First-principles data

Al4 Be6 Na1 O15 Sb1 (R3m, No. 160), temperature: 300, grain: 20
functional: Boltzmann equation in PET-MAD, on a structure that the potential relaxed and DFT didn't
κl,avg (grain size 20 nm, 300 K, MLIP-BTE): 4.36 W m⁻¹ K⁻¹

calcium palladium antimonide (Ca₃Pd₈Sb) (R3m, No. 160), 121Sb Mössbauer effect
functional: r2SCAN
Sb IS vs. InSb: -1.33 mm/s
Mössbauer quadrupole coupling of antimony: -1.34 mm/s
Sb-site Vzz: 3.05 ×10²¹ V/m²
quadrupole asymmetry parameter for antimony: 0.00

F4 Sb1 (P1, No. 1)
functional: vdW-DF-C09
hole conductivity effective mass (directional harmonic mean): 1.727 m₀

P63/mmc WSe2(0001) on F-43m InP(111)A, fit 3
functional: r2SCAN+rVV10 with HSE06 band edges
hole barrier from WSe₂ into InP: -0.280 eV
electron barrier from InP into WSe₂: -0.246 eV